First-principles data

## tetragonal ordered ZrCuGe₀.₅Si₀.₅As [P4̄m2]
r2SCAN meta-GGA results
reflectance at a wavelength of 450 nm: 46 %
reflectance at a wavelength of 550 nm: 49 %
reflectance at a wavelength of 633 nm: 48 %
reflectance at a wavelength of 650 nm: 49 %

## MAB phase manganese aluminum boride
r2SCAN meta-GGA results
reflectance at a wavelength of 450 nm: 43 %
reflectance at a wavelength of 550 nm: 44 %
reflectance at a wavelength of 633 nm: 47 %
reflectance at a wavelength of 650 nm: 47 %

## tetragonal La₅Cu₄Ag [P4/mmm]
r2SCAN meta-GGA results
reflectance at a wavelength of 450 nm: 50 %
reflectance at a wavelength of 550 nm: 49 %
reflectance at a wavelength of 633 nm: 52 %
reflectance at a wavelength of 650 nm: 53 %

## La3AgGa3Ge2 [P-62m]
r2SCAN meta-GGA results
reflectance at a wavelength of 450 nm: 55 %
reflectance at a wavelength of 550 nm: 61 %
reflectance at a wavelength of 633 nm: 61 %
reflectance at a wavelength of 650 nm: 61 %